DFT (PBEsol) gives Pd2AgLi (Fm-3m) a unit cell volume (Z = 4) of 234.4 Å³.
DFT (r2SCAN) gives Ca2Ge3Ir4Sc (No. 115) a unit-cell volume of 185.0 Å³ and a number of atoms in the cell of 10.
DFT (PBEsol) predicts that Cr3Si (Pm-3n) has a volume of the unit cell (8 atoms) of 88.96 Å³.
optB88-vdW predicts that CuKO2Tl2 (No. 58) has a cell volume V (Z = 2) of 275.0 Å³.
r2SCAN+U gives MgO3Ti (No. 155) a cell volume V (hexagonal axes) of 306.3 Å³, a number of formula units Z of 6 and a volume per atom of 10.21 Å³.
DFT (PBEsol) predicts that CdHg4Te5 (No. 119) has a unit cell volume (20 atoms) of 691.2 Å³.
BEEF-vdW predicts that Mo4S3SeTe4 (No. 156) has a unit cell volume of 274.1 Å³ and a number of formula units Z of 1.
DFT (PBEsol) gives post-perovskite MgGeO3 (Cmcm) a unit cell volume of 183.3 Å³, a number of atoms in the cell of 20 and a volume per atom of 9.164 Å³.
DFT (r2SCAN) gives B4TaW (No. 186) a unit cell volume of 112.9 Å³ and a number of atoms in the cell of 12.
r2SCAN+rVV10 gives AgI6Sr2Tl (No. 146) a unit cell volume (hexagonal axes, Z = 3) of 1266 Å³ and a volume per atom of 42.21 Å³.
DFT (PBEsol) predicts that GeIn2La6Sn (No. 22) has a unit cell volume (40 atoms) of 1189 Å³ and a volume per atom of 29.72 Å³.
PET-OMATPES (a learned potential that was trained on r2SCAN), at its own relaxed structure and not DFT's predicts that AuHf (No. 129) has a conventional cell volume (Z = 2) of 76.72 Å³.
DFT (PBEsol) predicts that Ge3Sn3N8 (P-6) has a cell volume V of 199.1 Å³ and a number of formula units Z of 1.
DFT (r2SCAN) predicts that B2NiTa (No. 62) has a volume of the unit cell of 151.5 Å³ and a number of atoms in the cell of 16.
DFT (r2SCAN) predicts that AgAu2F2S (No. 71) has a volume of the conventional unit cell of 202.2 Å³ and a number of atoms in the cell of 12.
HSE06+D3 predicts that ZnInIO6 (P42nm) has a volume of the unit cell (Z = 2) of 206.1 Å³ and a volume per atom of 11.45 Å³.